Within r2SCAN+rVV10, the (113) surface plane of intermetallic Sc₂MgAl₅ in P4/mmm is found to have a WF of 4.0 eV.